formula	space group	functional	result
C1 Cu1 N2	P63/mmc	r2SCAN	cell volume 80.82 Å³; number of atoms in the cell 8
Rb3GdO3	P213	r2SCAN	cell volume V (28 atoms) 608.7 Å³
Ru1 Sb4	P21/c	r2SCAN	volume of the conventional unit cell (10 atoms) 254.3 Å³
Ag4 Si1	I-42m	LDA	volume of the conventional unit cell (10 atoms) 168.3 Å³